DFT results

Crystal & Symmetry & Case & Theory & Result \\
\hline
Si7C4N4 & P3m1 & - & HSE06 & calculated E$_{gap}$ 4.55 eV \\
hexagonal sodium antimonide & P6$_3$/mmc, no. 194 & -2% biaxial strain in the (0001) plane & rSCAN & electron band mass 0.11 m0 \\